1. Ag2 I4 Mo1 O14 (#15): rVV10 unit cell volume 1250 Å³, number of formula units Z 4
2. Hf1 N6 W5 (#12): PBE cell volume V (Z = 2) 263.9 Å³, volume per atom 11.00 Å³
3. ScYN2 (P4/mmm): MACE-MPA-0 (machine-learned potential) volume of the conventional unit cell 53.15 Å³, number of formula units Z 1, volume per atom 13.29 Å³
4. C1 N2 Nb1 W2 (#5): PET-OMat-S (machine-learned potential) cell volume 128.1 Å³, number of atoms in the cell 12, volume per atom 10.67 Å³
5. Cu1 Na1 O16 P6 (#12): r²SCAN cell volume V 555.3 Å³, number of atoms in the cell 48
6. RbAgSe (I4/mmm): SevenNet-0+D3(BJ) (machine-learned potential) unit-cell volume 931.7 Å³, number of atoms in the cell 24
7. Cr1 N4 Nb1 Ti2 (#160): PBEsol unit cell volume (hexagonal axes, 24 atoms) 225.3 Å³
8. Be2 Ni1 Pt1 (#225): r²SCAN unit cell volume 161.0 Å³, number of atoms in the cell 16
9. Nb5Ga3 (I4/mcm): LAK cell volume V 561.3 Å³, number of formula units Z 4
10. Al5 Ni1 Ti1 (#123): r²SCAN conventional cell volume (7 atoms) 106.3 Å³, volume per atom 15.19 Å³
11. Al1 Zr4 (#87): PBEsol unit cell volume (10 atoms) 208.8 Å³
12. Ti2AsH (Cmcm): r²SCAN unit cell volume 204.0 Å³, number of formula units Z 4
13. B2 Ni5 (#65): r²SCAN (remark: doubtful) unit cell volume (Z = 2) 127.2 Å³, volume per atom 9.084 Å³
14. Al2 Ge2 Tb1 (#164): r²SCAN volume of the unit cell (5 atoms) 103.6 Å³, volume per atom 20.71 Å³
15. Au5 S4 Sb1 (#1): r²SCAN+rVV10 volume of the conventional unit cell (Z = 8) 1806 Å³
16. K1 Mg1 Rb1 Sn1 Te4 (#23): MACE-MPA-0 (machine-learned potential) cell volume V (Z = 2) 606.0 Å³, volume per atom 37.87 Å³
17. Al8 Eu1 La1 (#65): PBE unit cell volume (Z = 2) 425.0 Å³
18. WC-type niobium(III) nitride: PBE volume of the unit cell (2 atoms) 21.92 Å³
19. Ag3 B2 (#123): r²SCAN unit cell volume (Z = 1) 69.65 Å³
20. Pb1 Si5 Sn2 (#111): r²SCAN cell volume V (Z = 1) 205.8 Å³
21. Al1 Ga1 S3 (#9): vdW-DF2 volume of the unit cell 519.7 Å³, number of formula units Z 4
22. O7 Sc8 (#225): r²SCAN unit cell volume (Z = 4) 706.8 Å³
23. Co1 Pd5 Ti2 (#63): PBEsol volume of the unit cell (32 atoms) 447.0 Å³, volume per atom 13.97 Å³
24. Li2Ti3Pt2CuAl3 (Imm2): B3LYP cell volume V (22 atoms) 334.8 Å³